DFT results

EAM (force field) predicts that FeCo4Pt [P6/mmm, no. 191] has a volume of the unit cell (Z = 1) of 69.30 Å³.
r²SCAN+rVV10 predicts that Cs3Li2CeCl9 [P-3m1, no. 164] has a volume of the unit cell (Z = 1) of 426.9 Å³.
r²SCAN+D3(BJ) predicts that AlAsSiSe [P3m1] has a volume of the conventional unit cell (4 atoms) of 95.54 Å³ and a volume per atom of 23.88 Å³.
MACE-MPA-0 (machine-learned potential) gives Ti2AlSi2 [Immm] a unit-cell volume (10 atoms) of 148.0 Å³ and a volume per atom of 14.80 Å³.
DFT-PBEsol predicts that HfTaNb2N4 [P2/m, no. 10] has a conventional cell volume of 85.59 Å³ and a number of atoms in the cell of 8.
DFT (r2SCAN) predicts that Ti4CuAu3 [P4mm, no. 99] has a unit-cell volume of 129.6 Å³, a number of formula units Z of 1 and a volume per atom of 16.20 Å³.
r²SCAN+rVV10 gives SbAs2I9 [P1, no. 1] a cell volume (Z = 2) of 928.3 Å³ and a volume per atom of 38.68 Å³.
LAK predicts that NbNiSi [F-43m, no. 216] has a unit cell volume of 184.9 Å³ and a number of atoms in the cell of 12.
DFT (LDA) predicts that In [Fm-3m] has a volume of the conventional unit cell (4 atoms) of 97.71 Å³ and a volume per atom of 24.43 Å³.
DFT (r2SCAN) predicts that LaRu2Zn2C [P4/mmm, no. 123] has a cell volume V of 94.82 Å³ and a number of atoms in the cell of 6.
rMS-RPBEl predicts that La2Au3Si [Pmm2, no. 25] has a unit cell volume of 142.0 Å³ and a number of formula units Z of 1.
MACE-MPA-0+D3(BJ) (machine-learned potential) gives GeSiP2 [Cm] a conventional cell volume of 480.8 Å³ and a number of formula units Z of 6.
r²SCAN+rVV10 gives HgCdAs4 [Pc, no. 7] a cell volume of 323.9 Å³ and a number of formula units Z of 2.
DFT (r2SCAN) gives monoclinic tungsten dioxide a unit cell volume (12 atoms) of 133.1 Å³.
DFT-PBEsol predicts that KTaN2 [I-42d, no. 122] has a cell volume (16 atoms) of 289.9 Å³.
hybrid DFT (HSE06) gives Pd5Ge [C2/m, no. 12] a cell volume V of 178.9 Å³ and a number of formula units Z of 2.
DFT (r2SCAN) predicts that AlSiC2 [P-4m2, no. 115] has a volume of the conventional unit cell of 44.96 Å³, a number of atoms in the cell of 4 and a volume per atom of 11.24 Å³.
DFT (r2SCAN) gives FeMn5Pt4 [Amm2, no. 38] (remark: doubtful) a conventional cell volume (Z = 2) of 299.4 Å³.
r²SCAN+U predicts that ScWO4 [P-1, no. 2] has a unit-cell volume of 139.6 Å³ and a number of atoms in the cell of 12.
HSEsol predicts that Cs2KMoBr3F3 [Fmm2, no. 42] has a conventional cell volume of 1113 Å³ and a number of formula units Z of 4.
r²SCAN+rVV10 predicts that AgAsSe3 [P21/c] has a unit cell volume (Z = 4) of 547.6 Å³ and a volume per atom of 27.38 Å³.
SevenNet-0 (machine-learned potential) predicts that MgZnO2 [R3m, no. 160] has a cell volume (hexagonal axes) of 148.1 Å³ and a number of formula units Z of 3.
MACE-MPA-0 (machine-learned potential) gives Mg2MnB6 [C2/m, no. 12] a unit cell volume of 158.1 Å³ and a number of formula units Z of 2.
DFT (r2SCAN) gives iron diantimonide [Pnnm, no. 58] a volume of the conventional unit cell (6 atoms) of 126.8 Å³ and a volume per atom of 21.13 Å³.
DFT (r2SCAN) predicts that Sc5RhAg4 [P4/mmm] has a unit cell volume (10 atoms) of 192.5 Å³ and a volume per atom of 19.25 Å³.
DFT-PBEsol gives lead metastannate [R-3, no. 148] a volume of the conventional unit cell (hexagonal axes) of 494.4 Å³ and a number of atoms in the cell of 30.
revPBE gives CdO [F-43m] a cell volume V of 139.9 Å³ and a number of formula units Z of 4.
BLYP gives GdPt2 [Fd-3m, no. 227] a cell volume V of 487.2 Å³, a number of atoms in the cell of 24 and a volume per atom of 20.30 Å³.
r²SCAN+rVV10 gives BaPb2S3 [Immm, no. 71] a conventional cell volume (12 atoms) of 339.7 Å³ and a volume per atom of 28.31 Å³.
DFT (LDA) predicts that Ti3Ga [Pm-3n, no. 223] has a unit-cell volume of 121.0 Å³, a number of formula units Z of 2 and a volume per atom of 15.12 Å³.
DFT-PBE predicts that CeNi2SiGe [I4mm, no. 107] has a volume of the conventional unit cell of 161.4 Å³ and a number of atoms in the cell of 10.
vdW-DF-cx gives stannite-type copper cadmium tin selenide a cell volume of 395.1 Å³ and a number of atoms in the cell of 16.